Calculations on monoclinic GeV3O9 (Cc, monoclinic) with r2SCAN+U and HSE06 yield a single-crystal elastic constant C44 of 19.8 GPa, a single-crystal elastic constant C55 of 46.8 GPa, a single-crystal elastic constant C66 of 44.7 GPa, a single-crystal elastic constant C15 of -12.4 GPa, a single-crystal elastic constant C25 of 3.5 GPa and a single-crystal elastic constant C35 of 11.5 GPa.
With DFT-r2SCAN, we obtain for orthorhombic Sr5YIn6 (Immm, orthorhombic) a single-crystal elastic constant C11 of 71.2 GPa, a single-crystal elastic constant C12 of 23.6 GPa, a single-crystal elastic constant C13 of 7.9 GPa, a single-crystal elastic constant C22 of 57.3 GPa, a single-crystal elastic constant C23 of 25.5 GPa and a single-crystal elastic constant C33 of 71.3 GPa.
Calculations on triclinic C8H8Cl2N4 (P-1, triclinic) with r2SCAN+rVV10 yield a single-crystal elastic constant C24 of 2.2 GPa, a single-crystal elastic constant C25 of 0.5 GPa, a single-crystal elastic constant C26 of 6.9 GPa, a single-crystal elastic constant C34 of -1.3 GPa, a single-crystal elastic constant C35 of 2.3 GPa and a single-crystal elastic constant C36 of -1.3 GPa.
Calculations on monoclinic YPd8Au2 (C2/m, monoclinic) with DFT-r2SCAN yield a single-crystal elastic constant C46 of 1.2 GPa.
With DFT-r2SCAN, we obtain for rhombohedral LaFe3 (R-3m, rhombohedral) a single-crystal elastic constant C11 of 122 GPa, a single-crystal elastic constant C12 of 50.8 GPa, a single-crystal elastic constant C13 of 64.9 GPa, a single-crystal elastic constant C33 of 142 GPa, a single-crystal elastic constant C44 of 37.4 GPa and a single-crystal elastic constant C14 of 10.9 GPa.
Calculations on tetragonal MgCdGe2As4 (I-4, tetragonal) with r2SCAN+rVV10 and r2SCAN yield a single-crystal elastic constant C11 of 93.8 GPa, a single-crystal elastic constant C12 of 48.0 GPa, a single-crystal elastic constant C13 of 50.9 GPa, a single-crystal elastic constant C33 of 79.2 GPa, a single-crystal elastic constant C44 of 41.5 GPa and a single-crystal elastic constant C66 of 37.3 GPa.
With r2SCAN+rVV10, we obtain for C13H13NO2S (P21) a single-crystal elastic constant C11 of 15.5 GPa, a single-crystal elastic constant C12 of 10.8 GPa, a single-crystal elastic constant C13 of 7.9 GPa, a single-crystal elastic constant C22 of 14.0 GPa, a single-crystal elastic constant C23 of 9.3 GPa and a single-crystal elastic constant C33 of 30.0 GPa.
With DFT-r2SCAN, we obtain for tetragonal TiPd7 (I4/mmm, tetragonal) a single-crystal elastic constant C11 of 234 GPa, a single-crystal elastic constant C12 of 166 GPa, a single-crystal elastic constant C13 of 160 GPa, a single-crystal elastic constant C33 of 246 GPa, a single-crystal elastic constant C44 of 94.8 GPa and a single-crystal elastic constant C66 of 104 GPa.
With r2SCAN+U, we obtain for orthorhombic Y2FeRuO7 (Imma, orthorhombic) a single-crystal elastic constant C44 of 85.4 GPa, a single-crystal elastic constant C55 of 100 GPa and a single-crystal elastic constant C66 of 101 GPa.
With r2SCAN+U, we obtain for MnFeF4 (P21/c) a single-crystal elastic constant C46 of -21.3 GPa.
With r2SCAN+rVV10, we obtain for K2Nb3Cl9 (C2/m) a single-crystal elastic constant C46 of -0.7 GPa.
With r2SCAN+U, we obtain for hexagonal SrCo6O11 (P6_3/mmc, hexagonal) a single-crystal elastic constant C11 of 381 GPa, a single-crystal elastic constant C12 of 144 GPa, a single-crystal elastic constant C13 of 112 GPa, a single-crystal elastic constant C33 of 291 GPa and a single-crystal elastic constant C44 of 100 GPa.